| compound | space group | case | method | remark | result |
|---|---|---|---|---|---|
| NiOsF6 | R-3 | - | DFT-HSE06 | - | calculated band gap 2.25 eV |
| MgMn2SnO6 | No. 146 | - | r2SCAN+U and HSE06 | signs depend on the cell's orientation | d11 3.1 pC/N; d14 -4.0 pC/N; d15 3.2 pC/N; d22 0.1 pC/N; d31 -0.1 pC/N; d33 1.7 pC/N |
| La2Rh4Ga3Al | No. 115 | - | DFT-r2SCAN | - | small-sphere absorption in water over the 400–700 nm range 16 μm²/μm³; small-sphere absorption in water over the 700–1350 nm range 5.4 μm²/μm³ |
| Be2ZnAs2 | P3m1 | - | DFT (LDA) | doubtful: it includes the strain energy of another functional's geometry | heat of formation 0.04 eV/atom |
| Sr3W2O9 | No. 15 | at 300 K | DFT-r2SCAN | - | cubic force at classical thermal amplitudes (% of harmonic) 14; 4ph percentage of the scattering rate of heat-carrying modes 15; percentage contribution of tunneling to thermal conductivity 38 |
| CaSb2O6(10-12) (P-31m) on a Ta3N5(110) (Cmcm) substrate | - | - | r2SCAN+rVV10 | - | ideal work of separation 1.50 J m-2; shortest distance across the interface 2.08 Å; interface dipole 0.328 eV |
| La3Ga | No. 221 | - | DFT-r2SCAN | has imaginary modes | largest imaginary phonon frequency -16 cm-1; maximum phonon frequency 112 cm-1 |
| bilayer with WTeS on top of ZrSe2 | - | - | HSE06 with r2SCAN's spin-orbit shift | - | calculated energy gap of ZrSe2 1.08 eV; calculated energy gap of WTeS 1.65 eV |
| Na4Cr3VSe8 | No. 166 | - | DFT-r2SCAN | - | heat of formation -1.11 eV/atom |
| anhydrite (CaSO4) | Cmcm | at 600 K | DFT-r2SCAN | - | upper cut-off frequency enclosing 90% of the integrated spectral thermal conductivity κ(ω) for 100 nm grains 234 cm-1 |
| wurtzite-derived Mg2SbN3 | - | Sb antisite on the N site (SbN), site 8b at 0.16 0.17 0.39 | DFT-HSE06 | further charges may be stable | (+/0) CTL above the VBM 1.43 eV; (+/0) CTL below the CBM 1.28 eV |
| C8H6N6NiZn | C2/c | - | r2SCAN+rVV10 | - | mean Bader charge on zinc atoms 1.39 e; mean Bader charge on nickel atoms 0.83 e; mean Bader charge on carbon atoms 0.71 e; mean Bader charge on nitrogen atoms -1.43 e; mean Bader charge on hydrogen atoms 0.11 e |